Q: What does HSE06+SOC give for conduction electrons in Cs₃CdBr₅ in I4/mcm?
A: The Seebeck coefficient (1e+18 cm⁻³ doping, 600 K) is -482 μV K⁻¹, the Seebeck coefficient (1e+19 cm⁻³ doping, 600 K) is -288 μV K⁻¹ and the Seebeck coefficient (1e+20 cm⁻³ doping, 600 K) is -117 μV K⁻¹.

Q: What does HSE06+SOC give for conduction electrons in Sr-åkermanite (strontium magnesium disilicate)?
A: The Seebeck coefficient (1e+18 cm⁻³ doping, 600 K) is -481 μV K⁻¹, the Seebeck coefficient (1e+19 cm⁻³ doping, 600 K) is -286 μV K⁻¹ and the Seebeck coefficient (1e+20 cm⁻³ doping, 600 K) is -116 μV K⁻¹.

Q: What does r2SCAN+SOC give for conduction electrons in ordered Hf₀.₅Ti₀.₅O₂ in P1̄ (remark: The electrons are so heavy that they may hop rather than move in bands, which the calculation assumes)?
A: The Seebeck coefficient (1e+18 cm⁻³ doping, 600 K) is -846 μV K⁻¹, the Seebeck coefficient (1e+19 cm⁻³ doping, 600 K) is -647 μV K⁻¹, the Seebeck coefficient (1e+20 cm⁻³ doping, 600 K) is -449 μV K⁻¹ and the Seebeck coefficient (1e+21 cm⁻³ doping, 600 K) is -252 μV K⁻¹.

Q: What does r2SCAN+SOC give for conduction electrons in alpha-lanthanum metaborate (remark: The electrons are so heavy that they may hop rather than move in bands, which the calculation assumes)?
A: The Seebeck coefficient (1e+18 cm⁻³ doping, 600 K) is -912 μV K⁻¹, the Seebeck coefficient (1e+19 cm⁻³ doping, 600 K) is -714 μV K⁻¹, the Seebeck coefficient (1e+20 cm⁻³ doping, 600 K) is -516 μV K⁻¹ and the Seebeck coefficient (1e+21 cm⁻³ doping, 600 K) is -317 μV K⁻¹.

Q: What does r2SCAN+SOC give for conduction electrons in cubic perovskite potassium magnesium hydride?
A: The Seebeck coefficient (1e+18 cm⁻³ doping, 600 K) is -455 μV K⁻¹, the Seebeck coefficient (1e+19 cm⁻³ doping, 600 K) is -262 μV K⁻¹ and the Seebeck coefficient (1e+20 cm⁻³ doping, 600 K) is -98 μV K⁻¹.

Task: estimate the r2SCAN+SOC result for positive charge carriers (holes) in Sb₂S₃ (antimony sulfide) in P2₁/m (remark: The undoped crystal's own electrons and holes change the coefficient by 10 μV/K or more up to 10¹⁸ per cm³ at 900 K, and the second set's often at heavier doping and lower temperature too. Those values hang on the gap, and on giving electrons and holes the same relaxation time. r2SCAN usually makes a gap too narrow).
Answer: Seebeck coefficient (1e+18 cm⁻³ doping, 600 K) 623 μV K⁻¹, Seebeck coefficient (1e+19 cm⁻³ doping, 600 K) 426 μV K⁻¹, Seebeck coefficient (1e+20 cm⁻³ doping, 600 K) 238 μV K⁻¹ and Seebeck coefficient (1e+21 cm⁻³ doping, 600 K) 102 μV K⁻¹

Task: estimate the r2SCAN+SOC result for conduction electrons in kesterite Ag₂ZnGeSe₄ (remark: The undoped crystal's own electrons and holes change the coefficient by 10 μV/K or more up to 10¹⁸ per cm³ at 900 K, and the second set's often at heavier doping and lower temperature too. Those values hang on the gap, and on giving electrons and holes the same relaxation time. r2SCAN usually makes a gap too narrow. HSE06 gives these bands a gap of 1.23 eV).
Answer: Seebeck coefficient (1e+18 cm⁻³ doping, 600 K) -295 μV K⁻¹, Seebeck coefficient (1e+19 cm⁻³ doping, 600 K) -129 μV K⁻¹ and Seebeck coefficient (1e+20 cm⁻³ doping, 600 K) -48 μV K⁻¹

Task: estimate the r2SCAN+SOC result for positive charge carriers (holes) in Ga₄SnSb₂Se in I4̄2m (remark: The undoped crystal's own electrons and holes change the coefficient by 10 μV/K or more up to 10¹⁹ per cm³ at 600 K and up to 10¹⁹ at 900 K, and the second set's often at heavier doping and lower temperature too. Those values, of which some even have their sign reversed, hang on the gap, and on giving electrons and holes the same relaxation time. r2SCAN usually makes a gap too narrow. HSE06 gives these bands a gap of 0.59 eV).
Answer: Seebeck coefficient (1e+18 cm⁻³ doping, 600 K) 3 μV K⁻¹, Seebeck coefficient (1e+19 cm⁻³ doping, 600 K) 315 μV K⁻¹, Seebeck coefficient (1e+20 cm⁻³ doping, 600 K) 170 μV K⁻¹ and Seebeck coefficient (1e+21 cm⁻³ doping, 600 K) 74 μV K⁻¹